DFT results

- Y2Ni6Ge3 in P-62m: r2SCAN meta-GGA net magnetization 0.0 μB per atom
- CoPt7Si2 in I4/mmm: DFT-LDA net magnetization 0.3 μB per atom
- Pd3PtSe4 in P42/m: r2SCAN meta-GGA net magnetization 0.0 μB per atom
- Sc4FeCo3, (100) slab, ~9 Å slab cut parallel to {110} of the cubic parent structure, with Ni occupying the outermost Co sites: DFT (PBEsol) net magnetization 0.1 μB per atom